DFT results

Ba6Ge2O in P2_1/c was studied in DFT-r2SCAN, where its m*_h (25° off [101]) equals 1.2 m_e, its hole effective mass along b equals 3.0 m_e and its m*_h (11° off [10−1]) equals 3.0 m_e.
Within DFT-r2SCAN, Cs2BO3 in P6_3/mmc is found to have an in-plane (ab) hole effective mass of 7.0 m_e and an effective hole mass along the crystallographic c axis of 22 m_e.
C4H12CuN10O2 in P2_1/c was studied in r2SCAN+rVV10, where its effective hole mass along the crystallographic c axis equals 5.0 m_e and its hole effective mass along b equals 7.1 m_e.
Within r2SCAN+U, CoSbP2O8 in P-1 is found to have a m*_h (18° off [1−10]) of 7.0 m_e and a m*_h (20° off [110]) of 20 m_e.
NpRb5O6 in C2/m was studied in DFT-r2SCAN, where its m*_h (2° off [101]) equals 3.3 m_e, its hole effective mass along b equals 4.3 m_e and its m*_h (4° off [10−1]) equals 6.9 m_e.
Within r2SCAN+rVV10, RbTl2InCl6 in R-3 is found to have an in-plane (ab) hole effective mass of 1.9 m_e and an effective hole mass along the crystallographic c axis of 3.9 m_e.
Within DFT-r2SCAN, HfCrLiSe4 in P2/m is found to have a hole effective mass m_h* at 2° from the (100) normal of 0.25 m_e, a hole effective mass along b of 0.57 m_e and a hole mass 2° off the c-axis of 7.8 m_e.
RuGaLi4O6 in C2 was studied in DFT-r2SCAN, where its hole effective mass along b equals 2.9 m_e, its effective mass of holes at 14° to the a-axis equals 6.5 m_e and its m_h at 14° to the (001) plane normal equals 9.7 m_e.
ScNaRbF5 in C2/c was studied in DFT-r2SCAN, where its hole effective mass along b equals 12 m_e and its effective mass of holes at 2° to the a-axis equals 17 m_e.
YO(NO3) (yttrium oxide nitrate) in Aem2 was studied in r2SCAN+rVV10, where its hole effective mass along b equals 1.4 m_e, its a-axis hole effective mass equals 5.1 m_e and its effective hole mass along the crystallographic c axis equals 12 m_e.
Within DFT-r2SCAN, PtCuLa2O6 in P2_1/c is found to have a hole effective mass along b of 1.7 m_e and an a-axis hole effective mass of 1.8 m_e.
BaBe2B2O6 in C2/c was studied in DFT-r2SCAN, where its hole effective mass along b equals 3.8 m_e, its hole mass 4° off the c-axis equals 10 m_e and its hole effective mass m_h* at 4° from the (100) normal equals 17 m_e.